scandium selenide Sc2Se3 in P2_1/m; r²SCAN+rVV10; √⟨u_a²⟩ of Sc at 298 K: 0.103 angstrom; root-mean-square displacement of scandium atoms along b at 298 K: 0.091 angstrom; rms vibrational amplitude of scandium in the c direction at 298 K: 0.096 angstrom; √⟨u_a²⟩ of Se at 298 K: 0.091 angstrom; root-mean-square displacement of selenium atoms along b at 298 K: 0.090 angstrom; rms vibrational amplitude of selenium in the c direction at 298 K: 0.097 angstrom
tetragonal AgInSe2(110) grown on tetragonal AlInAs2(112) [zincblende (110)], coincidence cell 2; r²SCAN+rVV10 (remark: not checked against measurements); VBO (AgInSe2 − AlInAs2): -0.24 eV; CBO (AgInSe2 − AlInAs2): -1.03 eV